Computed values

With r²SCAN, we obtain for Ti in Ru a concentration derivative of the stacking fault energy of -21.322 mJ/m² per at.%, a SFE of the solute-free matrix of 702.062 mJ/m² and a solute misfit volume of 1.793 Å³.